DFT results

Task: estimate the r2SCAN result for hexagonal Hf6PdSn2 in P-62m.
Answer: energy above the convex hull 0.0 meV atom⁻¹, cohesive energy 5.85 eV/atom, density of states at the Fermi energy 0.61 per eV per atom, bare linear specific-heat coefficient γb 12.96 mJ/(mol K²), crystallographic density Dx 12.31 g cm⁻³ and SOC-corrected formation energy -0.432 eV/atom

Q: What does r2SCAN give for orthorhombic Mg5WIr6 in Immm?
A: The energy above the convex hull is 0.0 meV atom⁻¹, the cohesive energy is 5.36 eV/atom, the density of states at the Fermi energy is 0.31 per eV per atom, the bare linear specific-heat coefficient γb is 8.9 mJ/(mol K²), the crystallographic density Dx is 13.66 g cm⁻³ and the SOC-corrected formation energy is -0.401 eV/atom.